r2SCAN run on Zr2SrN3 (Immm) finished: C11 = 207 GPa, C12 = 83.3 GPa, C13 = 86.9 GPa, C22 = 341 GPa, C23 = 119 GPa, C33 = 288 GPa
r2SCAN run on K2RuO5H2 (P212121) finished: C11 = 56.1 GPa, C12 = 19.3 GPa, C13 = 26.9 GPa, C22 = 56.5 GPa, C23 = 16.7 GPa, C33 = 41.7 GPa
r2SCAN run on AlAu5Pd6 (Immm) finished: C44 = 85.6 GPa, C55 = 23.8 GPa, C66 = 71.1 GPa
r2SCAN run on Ni2In-type CaH2 finished: C11 = 104 GPa, C12 = 60.0 GPa, C13 = 22.3 GPa, C33 = 64.5 GPa, C44 = 48.2 GPa
r2SCAN+U run on SnCrO4 (C2/m) finished: C11 = 418 GPa, C12 = 4.4 GPa, C13 = 130 GPa, C22 = 451 GPa, C23 = 178 GPa, C33 = 469 GPa
r2SCAN+rVV10 run on NbBr4 (C2/m) finished: C46 = 1.2 GPa
r2SCAN run on Rh5CoSc6 (Cmmm) finished: C11 = 225 GPa, C12 = 104 GPa, C13 = 93.7 GPa, C22 = 224 GPa, C23 = 93.8 GPa, C33 = 236 GPa
r2SCAN run on CdMg5S6 (C2/m) finished: C46 = -2.3 GPa